Crystal  Symmetry  Theory  Result
Ag2MnGeS4  I-4  r2SCAN and HSE06  strongest infrared line 367 cm-1; strongest infrared line's intensity 617 km/mol; total infrared intensity 1992 km/mol; highest polar longitudinal frequency 401 cm-1
Ag5Au2Te4  C2/m, #12  r2SCAN+rVV10  electrons per atom (filled shells, Te 5p) 4.5; band centre from the Fermi level (filled shells, Te 5p) -2.82 eV
cubic ZnGa2O4 (100) on top of cubic ZnRh2O4 (100)  -  r2SCAN+rVV10  shortest distance across 1.97 Å; interface dipole 0.453 eV
ordered Sr0.75Ca0.25F2  I4/mmm, #139  r2SCAN meta-GGA  static permittivity 7.0
Cr3(P2O7)2  P-1, #2  r2SCAN+U  energy above hull 95 meV/atom; density 3.42 g/cm³
Zr4NiPd  Cmmm, #65  r2SCAN meta-GGA  permittivity at 633 nm (ε1) -6.9; permittivity at 633 nm (ε2) 24
LaSc2MgPt2  P-3m1, #164  r2SCAN meta-GGA  volume 22.0 Å³ per atom
dichromium carbide  Pnnm, #58  r2SCAN meta-GGA  plasmonic quality −ε1/ε2 at 633 nm 0.11; sunlight absorbed by an opaque piece 43 %; daylight through a 10 nm film 22 %; width of hyperbolic range 0.00 eV; mean interband ε2 from 800 to 2500 nm 37